DFT results

compound  space group  case  method  remark  result
tetragonal CdSiP2  I-42d, #122  Si self-interstitial, in the growth regime where the defect forms most readily  r2SCAN with HSE06 band edges  further charges may be stable  formation energy in the +4 charge state with the Fermi level at the valence band maximum 1.51 eV; formation energy in the +3 charge state with the Fermi level at the valence band maximum 1.57 eV; formation energy in the +2 charge state with the Fermi level at the valence band maximum 1.89 eV; formation energy in the +1 charge state with the Fermi level at the valence band maximum 3.24 eV; formation energy in the 0 charge state with the Fermi level at the valence band maximum 3.99 eV
hexagonal Y3PdGa5  P-62m, #189  -  r²SCAN  -  number of electrons in occupied 4p states per Ga atom 2.3; occupied Ga 4p band centre relative to EF -2.87 eV
monoclinic Li2NpSnSe4  P2/m, #10  -  r²SCAN  -  atomic volume 24.2 Å³ per atom
orthorhombic NpI2Cl3  Imm2, #44  -  r2SCAN+rVV10  -  mean Bader charge on neptunium atoms 2.16 e; mean Bader charge on iodine atoms -0.26 e; mean Bader charge on chlorine atoms -0.55 e
orthorhombic YPd2Si  Pnma, #62  -  r²SCAN  -  unscreened Drude plasma frequency ħω_p 2.48 eV; minimum unscreened plasma energy over polarizations 1.93 eV; lowest plasmon energy ħω_pl 15.17 eV; absorptance averaged over the solar spectrum in the opaque limit 46 %; visible transmittance T_vis at a film thickness of 10 nm 25 %; spectral width of the hyperbolic regime 0.00 eV
single-layer WSi2N4/NiAl (110) interface  -  -  r2SCAN+rVV10 with HSE06 band edges  this method failed a lab check: a barrier's change between two contacts, against spectra  n-SBH 1.643 eV; p-SBH 1.051 eV
tetragonal Ra4Ta4O11  P4/mmm, #123  (113) slab  r²SCAN  perhaps lowered by a distortion  surface energy σ 1.19 J/m2
CoRhF6  C2  -  r2SCAN+U  -  opposite-spin valence band edge below the VBM 0.25 eV; energy of the other spin channel's band edge above the conduction band minimum 2.10 eV
orthorhombic Er6Ni2Ga  Immm, #71  -  r²SCAN  -  reflectivity for light of wavelength 450 nm 50 %; reflectivity for light of wavelength 550 nm 56 %; reflectivity for light of wavelength 633 nm 57 %; reflectivity for light of wavelength 650 nm 57 %
AuCr3O8  C2/m  -  r2SCAN+U  -  number of electrons in occupied 5d states per Au atom 9.4; centre of gravity of the occupied Au 5d states with respect to the top of the valence band -1.63 eV; number of electrons in occupied 3d states per Cr atom 3.9; centre of gravity of the occupied Cr 3d states with respect to the top of the valence band -4.24 eV; number of electrons in occupied 2p states per O atom 4.7; centre of gravity of the occupied O 2p states with respect to the top of the valence band -3.74 eV
BeHg3Te3S  R3m  -  r²SCAN  -  atomic volume 29.4 Å³ per atom
orthorhombic Nb3B3C  Cmcm, #63  -  r²SCAN  -  real permittivity ε′ at 633 nm -0.45; imaginary part of the dielectric function at 633 nm 27
hexagonal SrPd3Cu2  P6/mmm, #191  -  r²SCAN  -  density of states at the Fermi level 0.36 per eV per atom
cubic Fr2ErAgBr6  Fm-3m, #225  -  r2SCAN+rVV10  4f levels left out  E_hull 0.0 meV per atom; D_calc 5.76 g/cm^3; ΔEf with SOC -1.799 eV/atom
monoclinic SrFeF4  C2/c, #15  -  r2SCAN+U  -  electron effective mass in a direction tilted 14 degrees from the c axis 1.3 m0; me* at 14° from the (100) plane normal 1.6 m0; me* along b 1.8 m0
monoclinic Nb2Te3  C2/m, #12  (40-1) slab, Te-terminated, with Nb, Te and Nb beneath and, on the other side, Te-terminated, with Nb, Te and Te beneath  r2SCAN+rVV10  -  γ_avg 0.59 J/m2; tensile surface stress averaged over both faces and all in-plane directions 0.9 N/m